DFT results

| Compound | Space group | System | Functional | Remark | Result |
|---|---|---|---|---|---|
| trigonal Sn₂Au₂LaBa | P3̄m1 | - | r²SCAN | metallic, and in good metals electrons carry most of the heat | bulk over shear modulus 2.08; longitudinal sound speed 3.25 km/s; transverse sound speed 1.76 km/s; mean sound speed 1.96 km/s; Debye temperature 190 K; minimum lattice thermal conductivity 0.40 W/(m K) |
| orthorhombic BaFrPS₄ | Pnma | - | r²SCAN+rVV10 | - | energy above hull 0.0 meV/atom; density 4.28 g/cm³; formation energy with spin-orbit coupling -1.436 eV/atom |
| CuPd₂Fe | - | film with its surfaces parallel to the (100) planes, about 8 Å thick ({110} on the underlying tetragonal axes) | HSE | - | work function 4.55 eV |
| Ba2TiS4 | P21/m | Ti vacancy, in the growth that favours it most | r²SCAN+rVV10 with HSE06 band edges | - | formation energy with Fermi level at valence band top (charge +2) -1.05 eV; formation energy with Fermi level at valence band top (charge +1) 0.36 eV; formation energy with Fermi level at valence band top (charge 0) 1.53 eV; formation energy with Fermi level at valence band top (charge -1) 3.78 eV; formation energy with Fermi level at valence band top (charge -2) 5.38 eV; formation energy with Fermi level at valence band top (charge -4) 11.53 eV |
| trigonal WInBiO₆ | P3̄1c | - | r²SCAN | - | field gradient Vzz (Bi) -2.51 ×10²¹ V/m²; field gradient's asymmetry (Bi) 0.00; quadrupole coupling size (Bi) 25.6 MHz; highest NQR line (Bi) 4.27 MHz; field gradient Vzz (In) 5.10 ×10²¹ V/m²; field gradient's asymmetry (In) 0.00 |
| monoclinic TcAg₂O₂F₄ | C2/m | - | r²SCAN | - | mean electron effective mass 1.10 electron masses |
| InAl2As3 | Cc | - | r²SCAN | - | formation energy -0.55 eV per atom |
| monoclinic Ti₄Ba₃O₉ | C2 | - | HSE | - | theoretical least direct gap 1.69 eV |
| orthorhombic Y₇C₂Sb₃ | Cmmm | - | r²SCAN | - | states at the Fermi level per eV per atom of its element (Y 4d) 0.74; states at the Fermi level per eV per atom of its element (C 2p) 0.13; states at the Fermi level per eV per atom of its element (Sb 5s) 0.018; states at the Fermi level per eV per atom of its element (Sb 5p) 0.11 |
| rhombohedral Mn₃ZnO₇ | R3̄ | at 300 K | r²SCAN+U | - | lattice thermal conductivity (a) 34 W/(m K); lattice thermal conductivity (b) 34 W/(m K); lattice thermal conductivity (c) 11 W/(m K) |
| monoclinic Th₂CeBa₃As₆ | C2/m | - | r²SCAN+rVV10 | - | field gradient Vzz (Th) 8.20 ×10²¹ V/m²; field gradient's asymmetry (Th) 0.01; quadrupole coupling size (Th) 617 MHz; highest NQR line (Th) 185 MHz |
| tetragonal RhPtMo₂ | I4/mmm | - | r²SCAN | - | density of states within about 0.2 eV of the Fermi level 0.675 states/eV per atom; mean Fermi velocity 5.199 10⁵ m/s; Drude plasma energy (mean over directions) 6.845 eV; Drude plasma energy (in the basal plane) 7.202 eV; Drude plasma energy (along c) 6.068 eV; resistivity times mean free path, ρλ (mean over directions) 7.389 10⁻¹⁶ Ω m² |
| C14 Laves phase Au₂K | P6₃/mmc | - | r²SCAN | - | interband ε2 (0.5 eV) 37; interband ε2 (0.75 eV) 10; interband ε2 (1 eV) 5.7; interband ε2 (1.25 eV) 6.9; interband ε2 (1.5 eV) 12; interband ε2 (2 eV) 6.0 |
| tetragonal Sn₃Au₄MgLa₂ | P4̄m2 | - | r²SCAN | - | resistivity times mean free path along worst axis 27.6 ×10⁻¹⁶ Ω m² |
| orthorhombic PaInNiS₃ | Cmcm | - | r²SCAN | - | electrons per atom (filled shells, Pa 5f) 1.7; band centre from the valence band top (filled shells, Pa 5f) -1.86 eV; electrons per atom (filled shells, S 3p) 4.4; band centre from the valence band top (filled shells, S 3p) -3.95 eV |
| tetragonal In₃AgAs₂Te₂ | P4̄m2 | - | r²SCAN+rVV10 | - | shear modulus 19 GPa; Young's modulus 50 GPa |
| tetragonal Sn₄Ag₃MgLa₂ | P4̄m2 | - | r²SCAN | - | density 7.30 g/cm³ |
| CsRbS2 | Pnma | - | r²SCAN+rVV10 | - | quadrupole coupling size (Rb) 3.22 MHz; highest NQR line (Rb) 1.63 MHz; field gradient Vzz (S) 28.0 ×10²¹ V/m²; field gradient's asymmetry (S) 0.00; quadrupole coupling size (S) 46.9 MHz; highest NQR line (S) 23.5 MHz |
| Ni2CoSe2 | Ibam | - | r²SCAN | - | electrons per atom (filled shells, Ni 3d) 8.9; band centre from the Fermi level (filled shells, Ni 3d) -1.91 eV; electrons per atom (filled shells, Co 3d) 7.9; band centre from the Fermi level (filled shells, Co 3d) -2.14 eV; electrons per atom (filled shells, Se 4p) 4.5; band centre from the Fermi level (filled shells, Se 4p) -5.51 eV |
| Mg2Rh2Al | P4/mbm | - | r²SCAN | - | reflectance (450 nm) 48 %; reflectance (550 nm) 53 %; reflectance (633 nm) 53 %; reflectance (650 nm) 54 % |
| monoclinic CuPb₂Br₅ | C2/c | - | r²SCAN+rVV10 | - | theoretical band gap 1.20 eV |
| tetragonal Pd₃IrZr₂Si₄ | P4̄m2 | - | SG4 | - | volume 15.6 Å³ per atom |
| monoclinic calcium dialuminate | C2/c | H in an interstitial position | r²SCAN with HSE06 band edges | - | transition level above valence band (+1/-1) 3.96 eV; transition level below conduction band (+1/-1) 1.86 eV |
| melt-quenched amorphous niobium hafnium oxide (Nb₀.₅₄Hf₀.₄₆O₂.₂₇) | - | - | r²SCAN+rVV10 | a learned potential made the glass | electronic dielectric constant 4.33; static dielectric constant 18.1 |